Calculated properties

r²SCAN+U shifted to the HSE06 gap run on delafossite CuFeO2 (R-3m) finished: ordinary refractive index at 589 nm = 3.59, c-axis refractive index at 589 nm = 3.36
r²SCAN+rVV10 shifted to the HSE06 gap run on SrTcO4I (C2/m) finished: refractive index approximately perpendicular to (001) at a wavelength of 589 nm = 2.11, RI at 589 nm (along b) = 2.31, refractive index at 589 nm for light polarized at 9° to a = 2.36